Simulation summary

r²SCAN gives Li13Sn5 (P-3m1) a ρ of 3.50 g/cm3, a formation energy with respect to competing phases of -1 meV atom⁻¹, an E_coh per atom of 2.48 eV atom⁻¹ and a total density of states (TDOS) at E_F of 0.17 per eV per atom. Experimentally, Li13Sn5 (P-3m1) has a density of 3.46 g/cm³.
r²SCAN gives FeTeSe (P213) a ρ of 6.54 g/cm3, a formation energy with respect to competing phases of 134 meV atom⁻¹ and an E_coh per atom of 3.29 eV atom⁻¹.
PBE gives LuRh3B (Pm-3m) a ρ of 11.31 g/cm3, a formation energy with respect to competing phases of -53 meV atom⁻¹, an E_coh per atom of 6.31 eV atom⁻¹ and a total density of states (TDOS) at E_F of 0.76 per eV per atom.
r²SCAN gives NaLiB2O4 (P21) a ρ of 2.29 g/cm3, a formation energy with respect to competing phases of 69 meV atom⁻¹ and an E_coh per atom of 5.73 eV atom⁻¹.
r²SCAN predicts that GdPd3H (P4mm) has a ρ of 10.98 g/cm3, an E_coh per atom of 4.40 eV atom⁻¹ and a total density of states (TDOS) at E_F of 0.22 per eV per atom.
r²SCAN gives tetragonal Ag2ZnO2 (#92) a ρ of 7.36 g/cm3, a formation energy with respect to competing phases of 12 meV atom⁻¹ and an E_coh per atom of 3.31 eV atom⁻¹.
r²SCAN predicts that tetragonal CoNi4Zn2Al3 (#123) has a ρ of 7.24 g/cm3, a formation energy with respect to competing phases of 4 meV atom⁻¹, an E_coh per atom of 4.18 eV atom⁻¹ and a total density of states (TDOS) at E_F of 0.47 per eV per atom.
r²SCAN gives tetragonal Eu2InC (#123) a ρ of 6.64 g/cm3, an E_coh per atom of 3.98 eV atom⁻¹ and a total density of states (TDOS) at E_F of 0.73 per eV per atom.
r²SCAN predicts that orthorhombic Zr2Fe3Si4 (#64) (spin-unpolarized) has a ρ of 6.35 g/cm3, an E_coh per atom of 5.38 eV atom⁻¹ and a total density of states (TDOS) at E_F of 0.802 per eV per atom.
r²SCAN gives monoclinic europium orthoniobate (#13) a ρ of 6.74 g/cm3, a formation energy with respect to competing phases of -86 meV atom⁻¹ and an E_coh per atom of 6.48 eV atom⁻¹.
r²SCAN gives tetragonal PuZrN2 (#141) a ρ of 11.19 g/cm3, a formation energy with respect to competing phases of 85 meV atom⁻¹, an E_coh per atom of 6.39 eV atom⁻¹ and a total density of states (TDOS) at E_F of 0.11 per eV per atom.
r²SCAN gives triclinic Si2B3O4N3 (#1) (spin-unpolarized) a ρ of 2.39 g/cm3 and an E_coh per atom of 6.63 eV atom⁻¹.
r²SCAN gives cubic LiMgMn6O8 (#225) a ρ of 4.98 g/cm3, an E_coh per atom of 4.91 eV atom⁻¹ and a total density of states (TDOS) at E_F of 0.20 per eV per atom.
r²SCAN gives RbLiCl2 (Cmcm) a ρ of 2.53 g/cm3, a formation energy with respect to competing phases of -7 meV atom⁻¹ and an E_coh per atom of 3.39 eV atom⁻¹.
r²SCAN predicts that defect chalcopyrite cadmium thiogallate has a ρ of 3.95 g/cm3, a formation energy with respect to competing phases of -30 meV atom⁻¹ and an E_coh per atom of 3.50 eV atom⁻¹. In experiments on it, the density is 3.97 g/cm³ (defect chalcopyrite, 298 K).
r²SCAN gives tetragonal europium iron arsenide (#139) a ρ of 7.19 g/cm3, an E_coh per atom of 4.10 eV atom⁻¹ and a total density of states (TDOS) at E_F of 0.228 per eV per atom.
r²SCAN+rVV10 gives monoclinic Ca2Pd2Ga (#15) a ρ of 5.73 g/cm3, a formation energy with respect to competing phases of -33 meV atom⁻¹, an E_coh per atom of 4.05 eV atom⁻¹ and a total density of states (TDOS) at E_F of 0.23 per eV per atom.
r²SCAN gives NaCaPt2Cd (Imm2) a ρ of 8.72 g/cm3, a formation energy with respect to competing phases of 34 meV atom⁻¹, an E_coh per atom of 3.74 eV atom⁻¹ and a total density of states (TDOS) at E_F of 0.29 per eV per atom.
r²SCAN+rVV10 gives UO2(OH)2 (Aea2) a ρ of 6.00 g/cm3, a formation energy with respect to competing phases of 62 meV atom⁻¹ and an E_coh per atom of 5.41 eV atom⁻¹. Experiment gives UO2(OH)2 (β, Pbca) a density of 5.73 g/cm³.
r²SCAN gives famatinite Cu3SbS4 (#121) a ρ of 4.72 g/cm3, an E_coh per atom of 3.57 eV atom⁻¹ and a total density of states (TDOS) at E_F of 0.12 per eV per atom. Experiment gives Cu3SbS4 (I-42m) a density of 4.687 g/cm³ (famatinite, 298 K, mineral, pycnometric).
r²SCAN+D4 gives C3H6P2O3 (Pmn21) a ρ of 1.68 g/cm3 and a formation energy with respect to competing phases of 326 meV atom⁻¹.
r²SCAN gives wurtzite cadmium oxide (#186) a ρ of 6.56 g/cm3 and an E_coh per atom of 3.13 eV atom⁻¹. In the lab, CdO (Fm-3m) shows a cohesive energy of 148 kcal/mol. In the lab, CdO (rock-salt, Fm-3m) shows a density of 8.15 g/cm³.
r²SCAN gives orthorhombic ScB2C2 (#55) a ρ of 3.26 g/cm3, a formation energy with respect to competing phases of 4 meV atom⁻¹, an E_coh per atom of 6.87 eV atom⁻¹ and a total density of states (TDOS) at E_F of 0.18 per eV per atom. When ScB2C2 (Pbam) is measured, the density is 3.35 g/cm³ (from unit cell).
r²SCAN gives defect antifluorite Li6CoO4 a ρ of 2.81 g/cm3, a formation energy with respect to competing phases of 29 meV atom⁻¹ and an E_coh per atom of 4.16 eV atom⁻¹.